First-principles data

With r2SCAN, we obtain for a (011)-oriented surface of BaMgInAl2 in Imm2, #44 (half a plane of Ba termination above Mg) a work function of 2.55 eV.
Calculations on ScIrAu2 in P4/mmm, #123 with r2SCAN yield a states at the Fermi level per eV per atom of its element (Sc 3d) of 0.081, a states at the Fermi level per eV per atom of its element (Ir 5d) of 0.084 and a states at the Fermi level per eV per atom of its element (Au 5d) of 0.062.
With r2SCAN, we obtain for CaMgP2O7 in P-1 (at 600 K) a frequency below which heat is carried (50%) of 85 cm-1 and a frequency below which heat is carried (90%) of 568 cm-1.
With r2SCAN, we obtain for Ti2AlC in R-3m, #166 a plasma energy of 3.7 eV, a root mean square Fermi speed of 0.50 ×10⁶ m/s, a coupling weighted logarithmic mean phonon energy of 32 meV, a coupling weighted root mean square phonon energy of 41 meV, a lambda times mean square phonon energy of 320 meV² and a phonon energy below which half of lambda lies of 32 meV.
Calculations on CsFeF6 in R-3m, #166 with HSE06 yield a calculated band gap of 4.10 eV.
With r2SCAN with the gap of HSE06, with independent particles, we obtain for BaMg(TeO3)2 in Pa-3, #205 a film's extinction coefficient k at 193 nm of 0.91 and a film's refractive index n at 193 nm of 1.69.
Calculations on Cd3Te2Se in Imm2 with r2SCAN+rVV10 yield an energy given off on taking up O2 of 3.63 eV per molecule and a mass that the first step takes up as O2 of 14.3 %.
Calculations on P on Si's site next to S on C's site in 4H-SiC in P63mc with HSE06 (remark: shallow levels aren't counted) yield a highest stable charge of 3 e and a lowest stable charge of 1 e.